Simulation summary

formula & space group & theory & result \\
\hline
Lu2PtNiSb2 & R3m & MACE-MPA-0 (machine-learned potential) & unit-cell volume (hexagonal axes) 392.0 Å³; number of atoms in the cell 18 \\
HfMnZn4 & F-43m & DFT-r2SCAN & volume of the conventional unit cell 358.3 Å³; number of formula units Z 4 \\
Si₅CGe₄ & R3m, rhombohedral & DFT-PBEsol & unit-cell volume (hexagonal axes) 569.3 Å³; number of formula units Z 3 \\
Na₂Ni₂TeO₆ & C2/m, monoclinic & PBE+U & volume of the conventional unit cell (22 atoms) 266.6 Å³ \\